First-principles data

r²SCAN run on In2AgZrTh4 in I4/mcm, tetragonal finished: volume of the conventional unit cell (Z = 4) = 883.5 Å³, volume per atom = 27.61 Å³
r²SCAN run on Zr2ThGeO8 in I-42m, tetragonal finished: volume of the conventional unit cell = 293.0 Å³, number of formula units Z = 2
r²SCAN run on BiDyBa2O6 in Fm-3m, cubic finished: volume of the conventional unit cell = 637.2 Å³, number of formula units Z = 4
PET-OMAD-S (machine-learned potential) run on In3As2Sb in Immm, orthorhombic finished: volume of the conventional unit cell = 290.6 Å³, number of atoms in the cell = 12, volume per atom = 24.21 Å³